Compound & Symmetry & Method & Remark & Result & measured \\
\hline
Na$_3$CO$_2$I$_3$ & C2/m & PBE & - & ρ 2.98 g cm⁻³; ΔE vs. competing phases 10 meV atom⁻¹; crystal binding energy relative to isolated atoms 3.66 eV/atom & - \\
Re$_2$SiAs$_2$ & P-4c2 & r²SCAN+rVV10 & - & ρ 12.03 g cm⁻³; ΔE vs. competing phases 162 meV atom⁻¹; crystal binding energy relative to isolated atoms 5.44 eV/atom & - \\
TiHf$_4$Si$_3$O$_{16}$ & Cm & r²SCAN+rVV10 & - & ρ 6.90 g cm⁻³; crystal binding energy relative to isolated atoms 7.32 eV/atom & - \\
TiNi2B & Fm-3m & SevenNet-0 (machine-learned potential) & - & lowest q = 0 optical phonon frequency ν$_{opt}$ (minus sign if imaginary) 139.7 cm⁻¹ & - \\
AlB2-type TaB2 & P6/mmm & PBEsol & - & bulk resistivity at room temperature 9.6 μΩ cm & resistivity = 37.4 μΩ cm (293 K) \\
Tl$_3$MoO$_4$(HTeO$_3$)·2H$_2$O & P-1 & r²SCAN+rVV10 & - & total magnetic moment per atom 0.00 μB/atom & - \\
GaTlRh$_2$ & P6$_3$/mmc & r²SCAN & - & mean atomic volume 16.9 Å³ per atom & - \\
MgRuGe & P4/nmm & r²SCAN, for the best-conducting or the mean polarisation & above a zero of ε1 at 0.65 eV that is too damped to count & first plasmon energy E$_p$ (best-conducting or mean polarisation) 18.53 eV & - \\